First-principles data

HgGeTe [#156]
functional: r2SCAN+rVV10
volume of the conventional unit cell: 81.13 Å³
number of formula units Z: 1
volume per atom: 27.04 Å³

Li3MgSi4 [#5]
functional: r²SCAN
volume of the conventional unit cell: 512.0 Å³
number of formula units Z: 4

MoAl2 [#123]
functional: WC
volume of the conventional unit cell (3 atoms): 56.35 Å³

BaFe2SnO6 [#155]
functional: PET-OMat-S (machine-learned potential)
volume of the conventional unit cell (hexagonal axes, Z = 3): 383.5 Å³
volume per atom: 12.78 Å³

ZrCO4 [I41/amd]
functional: r2SCAN+rVV10
volume of the conventional unit cell (24 atoms): 223.9 Å³
volume per atom: 9.330 Å³

YSc2N3 [#139]
functional: PET-MAD-S 1.6 (machine-learned potential)
volume of the conventional unit cell: 150.4 Å³
number of atoms in the cell: 12
volume per atom: 12.54 Å³

Be2Si2SbAs3 [#5]
functional: r²SCAN
volume of the conventional unit cell (16 atoms): 325.0 Å³

Cd3ZnHg2O6 [C2/m]
functional: r²SCAN
volume of the conventional unit cell (24 atoms): 347.2 Å³

TiO2 [#137]
functional: SevenNet-0 (machine-learned potential)
volume of the conventional unit cell (6 atoms): 60.81 Å³
volume per atom: 10.14 Å³

ScAgCuIn [#216]
functional: HSE12
volume of the conventional unit cell: 287.0 Å³
number of formula units Z: 4

α-Bi2Se3
functional: r2SCAN+D3
volume of the conventional unit cell (hexagonal axes, 15 atoms): 436.2 Å³

YAgTe2 [#113]
functional: r2SCAN+rVV10
volume of the conventional unit cell: 234.5 Å³
number of formula units Z: 2